{"formula": "Ca₃Fe₂O₇", "sg": "No. 4", "xc": "r²SCAN", "volume of the unit cell [Å³]": 271.0, "number of atoms in the cell": 24}
{"formula": "Ru₄PtRh₃Co₆", "sg": "No. 6", "xc": "SevenNet-l3i5 (machine-learned potential)", "volume of the unit cell (Z = 1) [Å³]": 181.4, "volume per atom [Å³]": 12.96}
{"formula": "MnPd₃Cu₄", "sg": "No. 71", "xc": "r²SCAN", "volume of the unit cell (Z = 2) [Å³]": 211.4}
{"formula": "Ba3As2Bi", "sg": "P-62m", "xc": "BEEF-vdW", "volume of the unit cell (Z = 2) [Å³]": 488.5, "volume per atom [Å³]": 40.71}
{"formula": "Li₂InAlS₄", "sg": "No. 82", "xc": "r²SCAN+D3(BJ)", "volume of the unit cell [Å³]": 333.3, "number of atoms in the cell": 16}
{"formula": "Ca₈Sb₅Te", "sg": "No. 82", "xc": "r²SCAN+rVV10", "volume of the unit cell [Å³]": 838.3, "number of atoms in the cell": 28, "volume per atom [Å³]": 29.94}
{"formula": "Ga₂SeTe₂", "sg": "No. 44", "xc": "r²SCAN", "volume of the unit cell (10 atoms) [Å³]": 302.5}
{"formula": "MgFeF4", "sg": "C2/c", "xc": "PET-OMat-S (machine-learned potential)", "volume of the unit cell (24 atoms) [Å³]": 281.9}
{"formula": "CoSiO3", "sg": "Pbca", "xc": "r²SCAN+U", "volume of the unit cell (80 atoms) [Å³]": 851.2}
{"formula": "Ga3Al", "sg": "P-6m2", "xc": "PET-OMat-S (machine-learned potential)", "volume of the unit cell [Å³]": 74.13, "number of formula units Z": 1, "volume per atom [Å³]": 18.53}
{"formula": "Cs₄PtSn₉", "sg": "No. 129", "xc": "r²SCAN+rVV10", "volume of the unit cell [Å³]": 1218, "number of formula units Z": 2}
{"formula": "K₂BaSnI₆", "sg": "No. 146", "xc": "GGA-PBEsol", "volume of the unit cell (hexagonal axes, 30 atoms) [Å³]": 1414, "volume per atom [Å³]": 47.12}
{"formula": "La₂PdPtIn₂N₂", "sg": "No. 11", "xc": "PET-OMat-S (machine-learned potential)", "volume of the unit cell [Å³]": 320.8, "number of formula units Z": 2}
{"formula": "Bi₄MnS₇", "sg": "No. 12", "xc": "r²SCAN", "volume of the unit cell (24 atoms) [Å³]": 595.9}
{"formula": "HgZnSi₂As₃P", "sg": "No. 7", "xc": "r²SCANh", "volume of the unit cell [Å³]": 350.7, "number of formula units Z": 2}
{"formula": "Mg₇BeSe₈", "sg": "No. 156", "xc": "r²SCAN", "volume of the unit cell (16 atoms) [Å³]": 398.9}